Computed values

Hg2Mg5S7 (I-4m2) by hybrid DFT (HSE06) => unit-cell volume 660.6 Å³, number of formula units Z 2